Computed values

[DFT-r2SCAN] In2Al3PAs4 (I-4m2), +1.2% shear strain between [001] and [100]: static dielectric constant κ = 11.7